When Ca1 Cd1 Cs2 P2 (space group P-4m2, no. 115) is calculated with r2SCAN+rVV10, the basal-plane hole effective mass is 1.4 m_e and the mh* (∥ c) is 5.5 m_e.

When B1 O3 Sb1 (space group Cc, no. 9) is calculated with r2SCAN+rVV10, the hole mass 10° off [10−1] is 0.98 m_e, the hole mass 25° off [101] is 1.5 m_e and the b-axis hole effective mass is 1.7 m_e.

We ran r2SCAN+rVV10 on Ag1 Cl4 Cu2 K1 (space group I222, no. 23) and found that its b-axis hole effective mass is 0.93 m_e, its m*h,a is 1.4 m_e and its mh* (∥ c) is 1.8 m_e.

When I1 La1 Li2 O6 (space group R-3, no. 148) is calculated with r²SCAN, the basal-plane hole effective mass is 5.0 m_e and the mh* (∥ c) is 2.0 m_e.

We ran r²SCAN on NaTlBaO3 (space group C2/c) and found that its mh* (17° from c) is 1.4 m_e, its b-axis hole effective mass is 4.0 m_e and its hole effective mass at 17° from the normal to the bc plane is 14 m_e.

When Cs1 Pb2 Rb3 Zn2 (space group Pm, no. 6) is calculated with r²SCAN, the mh* (19° from c) is 0.96 m_e, the b-axis hole effective mass is 1.9 m_e and the hole effective mass at 19° from the normal to the bc plane is 3.2 m_e.

We ran r²SCAN on Fe2 Ra1 S4 (space group I4/m, no. 87) and found that its basal-plane hole effective mass is 5.0 m_e and its mh* (∥ c) is 0.84 m_e.

When Na4GeSe4·14H2O (space group C2, no. 5) is calculated with r2SCAN+rVV10, the hole effective mass at 21° from the normal to the ab plane is 17 m_e and the hole mass 6° off [10−1] is 31 m_e.

We ran r²SCAN on KNa2BO3 (space group Pmmn) and found that its m*h,a is 1.9 m_e, its mh* (∥ c) is 2.1 m_e and its b-axis hole effective mass is 11 m_e.

When Ag2BeGeO4 (space group I-4) is calculated with r²SCAN, the basal-plane hole effective mass is 2.4 m_e and the mh* (∥ c) is 35 m_e.

When Au1 O2 Rb2 (space group I4/mmm, no. 139) is calculated with r2SCAN+rVV10, the basal-plane hole effective mass is 8.1 m_e.

We ran r²SCAN on Ag1 Li2 Pa1 S4 (space group P2/m, no. 10) and found that its hole mass 17° off [10−1] is 0.29 m_e, its hole mass 15° off [101] is 0.96 m_e and its b-axis hole effective mass is 1.3 m_e.

We ran r²SCAN on Li1 O5 Si1 Ta1 (space group P21/c, no. 14) and found that its effective mass of holes normal to the (100) plane is 1.7 m_e, its mh* (∥ c) is 4.2 m_e and its b-axis hole effective mass is 6.4 m_e.

We ran r2SCAN+rVV10 on TlLaSiS4 (space group P21) and found that its b-axis hole effective mass is 0.38 m_e, its hole effective mass at 8° from the normal to the ab plane is 10 m_e and its m* of holes at 8° from the a-axis is 19 m_e.

We ran r²SCAN on Hf2 N2 O1 (space group P1, no. 1) and found that its hole effective mass at 13° from the normal to the ab plane is 1.3 m_e, its hole mass 13° off [1−10] is 1.7 m_e and its hole mass 2° off [110] is 12 m_e.

When Br5 Cs2 Ge1 Li1 (space group Cmc21, no. 36) is calculated with r2SCAN+rVV10, the m*h,a is 1.2 m_e, the mh* (∥ c) is 2.5 m_e and the b-axis hole effective mass is 9.1 m_e.

When Ag1 F5 Ru1 (space group C2/c, no. 15) is calculated with r²SCAN, the hole effective mass at 2° from the normal to the bc plane is 2.8 m_e and the mh* (2° from c) is 15 m_e.

When Mn1 Na3 S8 Y3 (space group R-3m, no. 166) is calculated with r²SCAN, the basal-plane hole effective mass is 0.73 m_e and the mh* (∥ c) is 8.5 m_e.

When NaYbCu2F8 (space group I422) is calculated with r²SCAN, the basal-plane hole effective mass is 16 m_e and the mh* (∥ c) is 45 m_e.

We ran r2SCAN+rVV10 on Hg1 S1 (space group Fddd, no. 70) and found that its b-axis hole effective mass is 0.17 m_e, its m*h,a is 1.6 m_e and its mh* (∥ c) is 2.8 m_e.

We ran r2SCAN+U on Fe1 Ni2 O24 P6 V3 (space group P1, no. 1) and found that its hole mass 16° off [1−1−1] is 32 m_e.

When C18H10O4 (space group P-1) is calculated with r2SCAN+rVV10, the hole mass 6° off [111] is 0.39 m_e, the hole mass 18° off [1−1−1] is 2.8 m_e and the hole mass 13° off [01−1] is 44 m_e.

When Br6 Cd1 Cs2 Mg1 (space group R-3m, no. 166) is calculated with r2SCAN+rVV10, the basal-plane hole effective mass is 2.1 m_e and the mh* (∥ c) is 5.2 m_e.

We ran r²SCAN on Ag2 As1 Cu1 S4 (space group I-4, no. 82) and found that its basal-plane hole effective mass is 0.93 m_e and its mh* (∥ c) is 0.96 m_e.